First-principles data

Crystal  Symmetry  Theory  Remark  Result
rhombohedral ScB  No. 166  r²SCAN  -  cell volume V (hexagonal axes) 489.6 Å³; number of formula units Z 18
wurtzite GaP  P63mc  GGA-PBEsol  -  volume of the conventional unit cell 80.25 Å³; number of formula units Z 2
hexagonal YSi2  -  GGA-PBE  -  unit cell volume 57.66 Å³; number of formula units Z 1
Cs2InSb  Amm2  optB88-vdW  -  volume of the conventional unit cell 383.4 Å³; number of formula units Z 2; volume per atom 47.93 Å³
triclinic Rh7MnSe36Cl24  No. 1  r2SCAN+rVV10  -  cell volume 1763 Å³; number of formula units Z 1; volume per atom 25.93 Å³
rhombohedral ZnBeSe2  No. 166  LDA  -  conventional cell volume (hexagonal axes) 192.0 Å³; number of formula units Z 3
monoclinic SnAu  No. 11  GGA-PBEsol  -  unit cell volume 85.94 Å³; number of atoms in the cell 4
orthorhombic PdCs2I2Cl2  No. 65  r2SCAN+rVV10  -  volume of the unit cell (Z = 2) 554.5 Å³; volume per atom 39.61 Å³
L12 In3U  -  TM  not the ground state  unit cell volume 95.96 Å³; number of atoms in the cell 4
orthorhombic MoWTi2S2Se6  No. 25  r2SCAN+D3(BJ)  -  cell volume 246.3 Å³; number of formula units Z 1; volume per atom 20.52 Å³
monoclinic CrNiTe4  No. 12  r²SCAN  -  unit cell volume (12 atoms) 310.3 Å³
orthorhombic SiSn  No. 51  PW91  -  unit cell volume 110.2 Å³; number of atoms in the cell 4
orthorhombic W2TiZrN2  No. 38  GGA-PBEsol  -  cell volume V 155.1 Å³; number of formula units Z 2; volume per atom 12.93 Å³
tetragonal HgCuCs2Br6  No. 139  r2SCAN+U+rVV10  -  unit cell volume 650.4 Å³; number of atoms in the cell 20
rhombohedral Cu2Ni3  No. 166  r²SCAN  -  volume of the conventional unit cell (hexagonal axes, 15 atoms) 162.8 Å³
cubic Co3O4  No. 227  GGA-PBEsol  not the ground state  unit-cell volume 508.4 Å³; number of atoms in the cell 56; volume per atom 9.078 Å³